DFT results

derived from HSE06 and from an estimate of the branch point (r²SCAN+rVV10) predicts that Cd4Sr4SbAs3F4 (P4mm) has a shifted CNL position E_CNL − E_V of -0.1 eV.